Calculated properties

[DFT-r2SCAN] C3V2Zr2 [C2/m, #12], Co interstitial (Co_i): interstitial cobalt binding energy = -2.44 eV, effective volume of one added cobalt atom = 11.2 Å³, change in total magnetic moment of the cell on adding one Co atom = 1.32 μ_B